formula & symmetry & method & result \\
\hline
Al$_{2}$AgFe & P4/mmm & r2SCAN & Im ε$_{inter}$ at ħω = 0.5 eV 30; Im ε$_{inter}$ at ħω = 0.75 eV 14; Im ε$_{inter}$ at ħω = 1 eV 14; Im ε$_{inter}$ at ħω = 1.25 eV 18; Im ε$_{inter}$ at ħω = 1.5 eV 26; Im ε$_{inter}$ at ħω = 2 eV 14 \\
AgLuSrSSe$_{2}$ & Cmcm & r2SCAN & density ρ 6.451 g/cm^3; mean nearest-neighbour distance 2.674 Å; a-axis lattice constant 4.121 Å; lattice parameter b 13.60 Å; c lattice constant 10.29 Å; ⟨d⟩ from the Lu site to its 6 NNs 2.842 Å \\